Q: What does r²SCAN give for Sn<sub>2</sub>Au<sub>2</sub>La (P4/nmm)?
A: The volume of the unit cell (Z = 2) is 245.3 Å³.

Task: estimate the r2SCAN+rVV10 result for indium bismuthide (InBi) (P4/nmm).
Answer: unit cell volume (4 atoms) 122.3 Å³

Task: estimate the GGA-PBE result for lanthanum ditelluride (LaTe<sub>2</sub>) (Pnma).
Answer: cell volume (12 atoms) 389.6 Å³

Q: What does SevenNet-0 (machine-learned potential) give for bcc gallium (Im-3m)?
A: The cell volume (2 atoms) is 38.21 Å³ and the volume per atom is 19.10 Å³.

Q: What does PET-OMAD-S (machine-learned potential) give for TaMoN2 (P3m1)?
A: The volume of the unit cell (Z = 2) is 81.75 Å³.

Task: estimate the GGA-PBEsol result for Hf<sub>4</sub>C<sub>3</sub> (R-3m).
Answer: unit cell volume (hexagonal axes) 291.9 Å³ and number of atoms in the cell 21

Q: What does r²SCAN give for PuV4O12 (Pbcn)?
A: The cell volume V (68 atoms) is 1160 Å³.

Q: What does r²SCAN give for Sn<sub>2</sub>K<sub>4</sub>GeSi (I-4)?
A: The volume of the unit cell is 2204 Å³ and the number of formula units Z is 8.

Q: What does GGA-PBEsol give for sodium hydrogen selenide (NaHSe) (P2<sub>1</sub>/m)?
A: The unit cell volume (Z = 2) is 112.7 Å³.

Task: estimate the r2SCAN+rVV10 result for cupric oxide (CuO) (P6<sub>2</sub>22).
Answer: cell volume (6 atoms) 57.90 Å³

Task: estimate the DFT-LDA result for PbZnS2 (I4/mcm).
Answer: cell volume V 318.5 Å³, number of formula units Z 4 and volume per atom 19.91 Å³

Task: estimate the r²SCAN result for Al<sub>3</sub>Ti<sub>3</sub>CN<sub>5</sub> (P3m1).
Answer: cell volume (Z = 1) 108.9 Å³